compound; space group; theory; total (electronic + ionic) dielectric constant
Hf2N2Se; P63/mmc; r2SCAN; 21.1